Computed values

- WBO3 in #167, temperature: 300, grain: 20: r2SCAN+U (remark: without scattering by spins) r2SCAN+U Boltzmann-transport lattice thermal conductivity κl along the highest-κ direction at room temperature 36.11 W/(m K), directionally averaged isotopically pure lattice thermal conductivity κ_lat at room temperature from the Boltzmann transport equation with r²SCAN+U 36.04 W/(m K), a-axis lattice thermal conductivity κ_lat at room temperature (r2SCAN+U, phonon BTE) 36.11 W/(m K), b-axis κL at room temperature from the phonon BTE with r2SCAN+U 36.11 W/(m K), κL along c at room temperature (r2SCAN+U, phonon BTE) 33.44 W/(m K)
- MgRh2TiO6 in #146, temperature: 300: r2SCAN+U r2SCAN+U Boltzmann-transport lattice thermal conductivity κl along the highest-κ direction at room temperature 22.15 W/(m K), directionally averaged isotopically pure lattice thermal conductivity κ_lat at room temperature from the Boltzmann transport equation with r²SCAN+U 19.69 W/(m K), relative weight of four-phonon processes in the scattering of heat-conducting phonons at room temperature (r2SCAN+U Boltzmann transport) 3.0 %, MFP above which phonons contribute half of κL at room temperature from the Boltzmann transport equation with r²SCAN+U 72.9 nm, a-axis lattice thermal conductivity κ_lat at room temperature (r2SCAN+U, phonon BTE) 18.31 W/(m K), b-axis κL at room temperature from the phonon BTE with r2SCAN+U 18.31 W/(m K)
- Li2NiO2F in #12, temperature: 300, grain: 50: r2SCAN+U (remark: without scattering by spins) r2SCAN+U Boltzmann-transport lattice thermal conductivity κl along the highest-κ direction at room temperature 16.34 W/(m K), directionally averaged isotopically pure lattice thermal conductivity κ_lat at room temperature from the Boltzmann transport equation with r²SCAN+U 9.78 W/(m K), a-axis lattice thermal conductivity κ_lat at room temperature (r2SCAN+U, phonon BTE) 8.63 W/(m K), b-axis κL at room temperature from the phonon BTE with r2SCAN+U 16.34 W/(m K), κL along c at room temperature (r2SCAN+U, phonon BTE) 3.97 W/(m K)
- BaMnV2O8 in C2/c, temperature: 300: r2SCAN+U (remark: without scattering by spins) r2SCAN+U Boltzmann-transport lattice thermal conductivity κl along the highest-κ direction at room temperature 3.17 W/(m K), directionally averaged isotopically pure lattice thermal conductivity κ_lat at room temperature from the Boltzmann transport equation with r²SCAN+U 2.41 W/(m K), a-axis lattice thermal conductivity κ_lat at room temperature (r2SCAN+U, phonon BTE) 1.97 W/(m K), b-axis κL at room temperature from the phonon BTE with r2SCAN+U 3.17 W/(m K), κL along c at room temperature (r2SCAN+U, phonon BTE) 2.08 W/(m K)